Calculated properties

Formula  Space group  Functional  Average volume per atom [Å^3/atom]
Zr2SeS2  C2/m  r2SCAN  21.5